GaNaS4Sn (I-4)
functional: PET-OMAD-S (machine-learned potential)
lowest optical-branch frequency at the BZ center (negative for an imaginary mode): 70.88 cm⁻¹

BrGa (C2/m)
functional: LDA
lowest optical-branch frequency at the BZ center (negative for an imaginary mode): 24.83 cm⁻¹

AlBN2 (P3m1), (0001) biaxial strain, ε = -1%
functional: r2SCAN
lowest optical-branch frequency at the BZ center (negative for an imaginary mode): 318.0 cm⁻¹
average κ_L at 300 K: 38.56 W m-1 K-1
lattice contribution to the thermal conductivity normal to the c axis at 300 K: 32.73 W m-1 K-1
κ_L along the c axis at 300 K: 50.21 W m-1 K-1
average lattice thermal conductivity of the isotopically pure crystal at 300 K: 38.97 W m-1 K-1

AgCuSc2 (P4/mmm)
functional: PBEsol
lowest optical-branch frequency at the BZ center (negative for an imaginary mode): 96.33 cm⁻¹

CeIrSi3 (I4mm), on the lattice of LuIrSi3
functional: PBEsol
lowest optical-branch frequency at the BZ center (negative for an imaginary mode): 111.1 cm⁻¹

F2SeTeY2 (C2/m)
functional: PBEsol
lowest optical-branch frequency at the BZ center (negative for an imaginary mode): 32.15 cm⁻¹

Ba2Ir2CoRhB4 (C222)
functional: PBEsol
lowest optical-branch frequency at the BZ center (negative for an imaginary mode): 80.45 cm⁻¹

PPdSr (I4_1md), uniaxially strained by -1.5% along [100], zero transverse strain
functional: HSE06
lowest optical-branch frequency at the BZ center (negative for an imaginary mode): 96.86 cm⁻¹

HfNi6Ti (P-6m2)
functional: PBEsol
lowest optical-branch frequency at the BZ center (negative for an imaginary mode): 120.8 cm⁻¹
phonon-limited basal-plane resistivity at 300 K: 24.84 μΩ-cm
ρ_c (phonon-limited, 300 K): 17.32 μΩ-cm
EPC constant λ: 0.129
300 K electron mean free path: 39.95 nm

Ag7Pd (Fm-3m)
functional: PBEsol
lowest optical-branch frequency at the BZ center (negative for an imaginary mode): 80.16 cm⁻¹
EPC constant λ: 0.084
300 K electron mean free path: 65.54 nm

In5Pd (P4/mmm)
functional: HSE06
lowest optical-branch frequency at the BZ center (negative for an imaginary mode): 57.94 cm⁻¹

2H-CuO2Y, uniaxial [0001] strain of -1.6%
functional: r2SCAN
lowest optical-branch frequency at the BZ center (negative for an imaginary mode): 31.62 cm⁻¹
relative permittivity ε_r (electronic contribution, averaged over directions): 4.664
isotropically averaged refractive index n(λ → ∞): 2.160
refractive index difference n_e − n_o: -0.169

RhS2Te (C2/m), (001) biaxial strain, ε = +2.4%
functional: PBEsol
lowest optical-branch frequency at the BZ center (negative for an imaginary mode): 58.65 cm⁻¹

GaGeW4 (P4/mmm)
functional: MACE-MPA-0 (machine-learned potential)
lowest optical-branch frequency at the BZ center (negative for an imaginary mode): 74.60 cm⁻¹

Rh2MgIn (P4/mmm)
functional: PBEsol
lowest optical-branch frequency at the BZ center (negative for an imaginary mode): 138.6 cm⁻¹

TiPtHg (P4/nmm)
functional: MACE-MPA-0 (machine-learned potential)
lowest optical-branch frequency at the BZ center (negative for an imaginary mode): 39.12 cm⁻¹

CrN6Nb3Ti2 (P3m1)
functional: MACE-MPA-0 (machine-learned potential)
lowest optical-branch frequency at the BZ center (negative for an imaginary mode): 75.37 cm⁻¹

Br2CaZn (R-3m), fixed CaHgBr2 cell
functional: r2SCAN
lowest optical-branch frequency at the BZ center (negative for an imaginary mode): 19.79 cm⁻¹
relative permittivity ε_r (electronic contribution, averaged over directions): 3.485
isotropically averaged refractive index n(λ → ∞): 1.867
refractive index difference n_e − n_o: -0.101

CoMnNi10 (C2/m)
functional: r2SCAN
lowest optical-branch frequency at the BZ center (negative for an imaginary mode): 143.4 cm⁻¹

2H-CSi (P6_3mc), uniaxial [11-20] strain of -0.5%
functional: PBEsol
lowest optical-branch frequency at the BZ center (negative for an imaginary mode): 252.9 cm⁻¹
average κ_L at 300 K: 507.6 W m-1 K-1
lattice contribution to the thermal conductivity normal to the c axis at 300 K: 535.0 W m-1 K-1
κ_L along the c axis at 300 K: 452.7 W m-1 K-1
average lattice thermal conductivity of the isotopically pure crystal at 300 K: 575.5 W m-1 K-1
observed: CSi (6H, P63mc): thermal conductivity 4.9 W/(cm K) (single crystal, in the basal plane, 300 K, n-type, N impurity 1e17 per cm3, longitudinal heat flow); unstrained CSi (4H, P63mc): thermal conductivity 345 W/(m K) (single crystal, along c, 300 K, semi-insulating); unstrained CSi (phase not stated): thermal conductivity 4.9 W/(cm K) (approximate)

Ag3EuGa (I4mm)
functional: PET-OMat-S (machine-learned potential)
remark: doubtful: it relaxed to a cell whose proportions differ from the given one's by over 8%
lowest optical-branch frequency at the BZ center (negative for an imaginary mode): 50.88 cm⁻¹

BiGe2InTe5 (Cm)
functional: MACE-MPA-0 (machine-learned potential)
lowest optical-branch frequency at the BZ center (negative for an imaginary mode): -62.81 cm⁻¹

CdS4Te2Zn5 (Cm)
functional: HSE06
lowest optical-branch frequency at the BZ center (negative for an imaginary mode): 45.49 cm⁻¹

Pt2RhSn (P4/mmm), uniaxial [110] strain of +2.4%
functional: PET-OMat-S (machine-learned potential)
lowest optical-branch frequency at the BZ center (negative for an imaginary mode): 87.24 cm⁻¹

IIrTe (P3m1)
functional: r²SCAN+D3(BJ)
lowest optical-branch frequency at the BZ center (negative for an imaginary mode): 116.4 cm⁻¹
average κ_L at 300 K: 14.92 W m-1 K-1
lattice contribution to the thermal conductivity normal to the c axis at 300 K: 21.70 W m-1 K-1
κ_L along the c axis at 300 K: 1.366 W m-1 K-1
average lattice thermal conductivity of the isotopically pure crystal at 300 K: 15.10 W m-1 K-1

AlAsGa5Sb5 (P3m1)
functional: r2SCAN
lowest optical-branch frequency at the BZ center (negative for an imaginary mode): 30.80 cm⁻¹
average κ_L at 300 K: 22.73 W m-1 K-1
lattice contribution to the thermal conductivity normal to the c axis at 300 K: 26.49 W m-1 K-1
average lattice thermal conductivity of the isotopically pure crystal at 300 K: 23.18 W m-1 K-1

CoO2Pd delafossite, (0001) biaxial strain, ε = +2.4%
functional: PET-MAD-S 1.6 (machine-learned potential)
lowest optical-branch frequency at the BZ center (negative for an imaginary mode): 153.1 cm⁻¹

Fe5O3Zr (P31m)
functional: r2SCAN
lowest optical-branch frequency at the BZ center (negative for an imaginary mode): -104.0 cm⁻¹

BaBi2Mn2 (I4/mmm), external pressure of 0.5 GPa
functional: MACE-MPA-0 (machine-learned potential)
lowest optical-branch frequency at the BZ center (negative for an imaginary mode): 42.05 cm⁻¹

Pd5Ge (C2/m), on the lattice of Ni5Ge
functional: MACE-MPA-0 (machine-learned potential)
lowest optical-branch frequency at the BZ center (negative for an imaginary mode): 152.6 cm⁻¹

Au2CuSbSe4 (I-42m), external pressure of 0.5 GPa
functional: PBEsol
lowest optical-branch frequency at the BZ center (negative for an imaginary mode): 24.17 cm⁻¹

1T-NbTe2 (P-3m1)
functional: HSE06+D3(BJ)
lowest optical-branch frequency at the BZ center (negative for an imaginary mode): 122.7 cm⁻¹